{"formula": "LiY(CN2)2", "sg": "Pbcn", "xc": "DFT-r2SCAN", "distance to the next valence band [eV]": 0.00}
{"formula": "half-Heusler MgCuSn", "xc": "DFT-PBEsol", "energy of formation [eV per atom]": -0.19}
{"formula": "Zr2V3Ir", "sg": "P63/mmc", "xc": "DFT-r2SCAN", "shear modulus [GPa]": 64.6, "Young's modulus [GPa]": 174, "Poisson ratio": 0.34, "density [g/cm³]": 8.85, "hydrostatic bulk modulus [GPa]": 185, "universal anisotropy index": 0.12}
{"formula": "CsNa2Cl3·2H2O", "sg": "C2/c", "xc": "DFT-r2SCAN", "strongest Raman line [cm-1]": 3551, "strongest Raman line percent of area": 31, "strongest Raman line efficiency [×10⁻⁹ per cm per sr]": 40, "total Raman efficiency [×10⁻⁹ per cm per sr]": 130, "mean electronic permittivity": 2.39}
{"formula": "Tb3CuSnS7", "sg": "P63", "case": "point defect v_{Sn}, optimal growth conditions for forming the defect", "xc": "r²SCAN with HSE06 band edges", "formation energy with Fermi level at valence band top (charge +2) [eV]": 1.49, "formation energy with Fermi level at valence band top (charge 0) [eV]": 3.00, "formation energy with Fermi level at valence band top (charge -2) [eV]": 5.54, "formation energy with Fermi level at valence band top (charge -4) [eV]": 9.04}
{"formula": "Mg16Sn15SiP32", "sg": "I-4", "xc": "r²SCANh", "volume [Å³ per atom]": 24.6}
{"formula": "Ta2NiSi2", "sg": "P4/mbm", "xc": "DFT-HSE06", "remark": "doubtful: it includes the strain energy of another functional's geometry", "energy of formation [eV per atom]": -0.50}
{"formula": "ZnO", "sg": "P3m1", "xc": "DFT-PBEsol", "lowest optical phonon at the zone centre (negative if imaginary) [cm⁻¹]": 48.18}